Calculated properties

[r2SCAN] TiB (space group Cmcm): mean Bader basin volume (Ti) = 9.7 Å³, mean Bader basin volume (B) = 11.4 Å³
[PBEsol + spin-orbit coupling] Hf2V3Co (space group R-3m): plasma energy (a) = 2.6 eV, plasma energy (c) = 3.0 eV
[r2SCAN] K5NaH6 (space group C2/m): distance to the next valence band = 0.00 eV
[r2SCAN] Th6OsCl15 (space group Im-3m): mean spins with what they induce (Th) = 0.17 μB, mean spins with what they induce (Os) = 0.03 μB
[r2SCAN] CaAg11Zn (space group C2/m): colour CIELAB (L*) = 94, colour CIELAB (a*) = 0.00, colour CIELAB (b*) = 4, colour CIELAB (C*) = 4
[r²SCAN+rVV10] LaNi2 (110)/TiAlN2 (001) [rock salt (100)] stack: work of separation = 2.32 J/m², shortest distance across = 1.91 Å, contact potential = 0.63 eV
[r2SCAN] ScAlF6 (space group Fm-3m): gap slope with pressure = 60.0 meV/GPa, calculated gap slope with log volume = -6.90 eV, calculated least direct gap slope with log volume = -6.90 eV, hydrostatic bulk modulus = 115 GPa
[r2SCAN] K4Al2Nb11O20F (space group I4/mmm): field gradient Vzz (K) = 1.28 ×10²¹ V/m², field gradient's asymmetry (K) = 0.10, quadrupole coupling size (K) = 1.87 MHz, highest NQR line (K) = 0.935 MHz, field gradient Vzz (Al) = -0.60 ×10²¹ V/m², field gradient's asymmetry (Al) = 0.00
[r²SCAN+D3(BJ)] epsilon-TeI4, +1.5% uniaxial strain along [001]: lattice constant a = 16.93 Å, lattice constant c = 12.03 Å, density = 4.899 g/cm³, mean distance to the nearest neighbour = 2.870 Å, shortest distance from Te to its first shell of neighbours = 2.774 Å, longest distance from Te to its first shell of neighbours = 2.787 Å; vs measured: unstrained TeI4 (tetragonal, I41/amd): a = 16.12, c = 11.2 Å (X-ray diffraction), density 5.7 g/cm³
[HSE06] Cu2ZnSiSeS3 (space group Cm), (110) facet, top layer a half-occupied layer of Zn, then S, from the bulk band edges: surface ionization energy = 5.88 eV
[r²SCAN+rVV10 with HSE06 band edges] RbSb2 (space group C2/m), Rb vacancy defect: transition level above valence band (0/-1) = 0.08 eV, transition level below conduction band (0/-1) = 0.80 eV
[r2SCAN] PdAu (space group Pm-3m): interband ε2 (0.5 eV) = 22, interband ε2 (0.75 eV) = 16, interband ε2 (1 eV) = 22, interband ε2 (1.25 eV) = 27, interband ε2 (1.5 eV) = 26, interband ε2 (2 eV) = 15
[r2SCAN] Sc2Zr3TaN6 (space group C2/m): quadrupole coupling size (Ta) = 361 MHz, highest NQR line (Ta) = 75.6 MHz
[r2SCAN] Ti2W3 (space group R-3m): log moment slope with log volume = 11.4, hydrostatic bulk modulus = 223 GPa
[r²SCAN+U shifted to the HSE06 gap] Cr2RhWO8 (space group Cmmm): refractive index at long wavelengths = 3.12, electronic permittivity = 9.76, birefringence at long wavelengths = 1.453, birefringence at 589 nm = 3.763, onset of direct absorption at 1 per μm = 1.22 eV
[r²SCAN+rVV10] LaAuBi (space group C2/m): permittivity at 633 nm (ε1) = 6.1, permittivity at 633 nm (ε2) = 26